Calculated properties

With r²SCAN+U, we obtain for Sr2YWO6 (space group C2/m) an energy above the ground-state hull of 17 meV/atom and a crystallographic density Dx of 6.44 g cm⁻³.
With a dielectric-dependent hybrid with spin–orbit coupling, we obtain for SrHfO3/Sr0.5Ca0.5HfO3 on Sr0.5Ca0.5HfO3(001) a ΔEv (SrHfO3 relative to Sr0.5Ca0.5HfO3) of -0.015 eV, a calculated bandgap of SrHfO3 of 6.374 eV and a calculated bandgap of Sr0.5Ca0.5HfO3 of 6.492 eV.